DFT results

Q: What does DFT (PBEsol) give for BInN2 (P-4m2) (-0.75% biaxial strain in the (110) plane)?
A: The lowest Γ-point phonon frequency excluding acoustic modes (imaginary reported as negative) is 243.5 cm^-1, the mean phonon thermal conductivity κ_ph at a temperature of 300 K is 40.78 W/(m K), the in-plane (⊥ c) lattice thermal conductivity at 300 K is 43.96 W/(m K), the phonon thermal conductivity along the c-axis at 300 K is 34.41 W/(m K) and the κ_l,avg (300 K, no isotope scattering) is 41.16 W/(m K).

Task: estimate the r2SCAN meta-GGA result for cristobalite-type AsBO4.
Answer: total magnetic moment per atom 0.00 Bohr magnetons per atom

Task: estimate the r2SCAN+rVV10 result for F-43m CuCl(110) grown on R-3c Ba3W2O9(11-23).
Answer: separation work 0.432 J m-2, minimum distance across the interface d_min 1.86 Å and interface dipole Δ 1.39 eV

Task: estimate the r2SCAN meta-GGA result for N8Sc3TaZr4 (R-3m).
Answer: C11 477 GPa, C12 129 GPa, C13 157 GPa, C33 452 GPa, C44 189 GPa and C14 -25.2 GPa

Q: What does PBEsol+DMFT at 600 K with a fixed double counting give for ordered Co2Ge0.5Si0.5 (P3m1) (double counting: fixed, bands: pbesol, kelvin: 600)?
A: The magnetic-ion share of the DMFT DOS at the gap edge where that share is smaller (0 if gapless or if a wide band sets the gap) is 0.00 %.

Q: What does r2SCAN shifted to the HSE06 gap give for Ca4F10Li (C2/m)?
A: The refractive index n for 589 nm light polarised at 28° to the c axis is 1.45, the RI at 589 nm (along b) is 1.46 and the refractive index for 589 nm light polarised at an angle of 22° to the a-axis is 1.65.

Task: estimate the DFT (PBEsol) result for GeTa2 (I4/mcm).
Answer: basal-plane ρ_e-ph at 300 K 65.33 μΩ cm, c-axis resistivity due to electron-phonon scattering at 300 K 41.99 μΩ cm, electron-phonon coupling constant λ 0.584 and 300 K electron mean free path 3.150 nm
Measurements on GeTa2 (phase not stated) find a resistivity of 330 μΩ cm (298 K).

Task: estimate the r2SCAN+rVV10 result for ordered Sb2Se1.5S1.5 (Pmc2_1).
Answer: average electron effective mass 0.41 m_e

Task: estimate the PET-MAD-S 1.6 (machine-learned potential) result for GaMg2Sn (I4/mmm).
Answer: lowest Γ-point phonon frequency excluding acoustic modes (imaginary reported as negative) 83.26 cm^-1

Task: estimate the DFT (PBEsol) result for AsB5N2P2 (I-4m2) (at 7.5 GPa).
Answer: cell volume per atom 9.2 Å³/atom

Task: estimate the HSE06 hybrid DFT result for LiTl3Co2Cl8 (P-3m1).
Answer: largest unsigned sphere-projected magnetic moment among cobalt sites 2.57 Bohr magnetons

Task: estimate the r2SCAN with HSE06 band edges result for the V_S defect in B4CaS7 (Pmn2_1) (site 4b at 0.12 0.33 0.47, in the growth that favours it most) (remark: further charges may be stable).
Answer: defect formation energy at the valence band maximum (q = +2) -1.34 eV, defect formation energy at the valence band maximum (q = +1) 0.90 eV, defect formation energy at the valence band maximum (q = 0) 2.90 eV, defect formation energy at the valence band maximum (q = -1) 5.16 eV and defect formation energy at the valence band maximum (q = -2) 7.79 eV

Task: estimate the r2SCAN meta-GGA result for CaFe2BiO6 (R3) (no spin).
Answer: lattice parameter a 5.340 Å, unit cell dimension c 12.79 Å, ρ 7.206 g/cm^3 and avg. NN distance r_NN 1.980 Å

Task: estimate the HSE06 hybrid DFT result for CrF8H2Na2 (C2/m).
Answer: calculated E_g (direct) 3.40 eV

Q: What does r2SCAN meta-GGA give for AgGeP3Si (Cm)?
A: The C44 is 46.1 GPa, the C55 is 50.0 GPa, the C66 is 26.8 GPa, the C15 is 1.1 GPa, the C25 is -10.6 GPa and the C35 is 15.0 GPa.

Q: What does r2SCAN meta-GGA give for Ba2MoN5Nb (Cmc2_1)?
A: The formation energy is -0.99 eV/atom.